Ru3Al2Ge2 in I4/mmm by r2SCAN → magnetic moment 0.00 μB per formula unit
Pd3NiAg4F12 in R3 by r2SCAN+U → magnetic moment 0.00 μB/formula unit